Computed values

Calculations on Ca4Cu3Zn (space group Pmm2) with DFT (r2SCAN) yield an elastic constant (C11) of 49.7 GPa, an elastic constant (C12) of 28.9 GPa, an elastic constant (C13) of 31.9 GPa, an elastic constant (C22) of 66.6 GPa, an elastic constant (C23) of 30.7 GPa and an elastic constant (C33) of 45.7 GPa. With hybrid DFT (HSE06), we obtain for Cs2CoPd2S4 (space group Fmmm) a formation energy of -0.91 eV/atom. With PBEsol+DMFT, we obtain for AgVO3 (space group C2/m) (using the AgTaO3 cell parameters) a largest lasting moment of a d shell in the paramagnet of 0.000 μB and a largest instantaneous moment of a d shell of 1.491 μB. Calculations on Ni substituting for V in tetragonal scheelite BiVO4 (space group I41/a) (1 in 4) with SCAN+rVV10 yield a theoretical widest gap near the Fermi level of 0.650 eV and a theoretical gap between filled and empty levels of 0.000 eV. With r2SCAN+U, we obtain for Ca4MnO5 (space group C2/m) a formation energy of -3.01 eV/atom. Calculations on defect chalcopyrite CdGa2Se4 with hybrid DFT (HSE06) yield a theoretical band gap of 2.44 eV. In the lab, it shows a band gap of 2.43 eV (defect chalcopyrite, 298 K). With DFT-PBEsol, we obtain for InSbV2O8 (space group P2) a static dielectric constant of 9.5. With r2SCAN+U, we obtain for MgMn2MoO6 (space group R3) a largest atomic moment of 4.06 μB and a lead of parallel spins over the best other order of -31.9 meV per magnetic atom. Calculations on Ni2RhZn (space group I4/mmm) with DFT (r2SCAN) yield a mean Bader basin volume (Ni) of 11.1 Å³, a mean Bader basin volume (Rh) of 15.2 Å³ and a mean Bader basin volume (Zn) of 10.5 Å³. With r2SCAN+rVV10 with HSE06 band edges, we obtain for the barium stannate (100)/barium orthostannate (001) heterojunction, lattice match 2 a valence offset (film less substrate) of -0.0730 eV and a conduction offset (film less substrate) of -1.91 eV. Calculations on β-ZrSi (space group Cmcm) with DFT (r2SCAN) yield an interband ε2 (3 eV) of 16 and an interband ε2 (5 eV) of 11. With DFT (r2SCAN), we obtain for LaY2In (space group P4/mmm) a reflectance (450 nm) of 57 %, a reflectance (550 nm) of 55 %, a reflectance (633 nm) of 53 % and a reflectance (650 nm) of 54 %.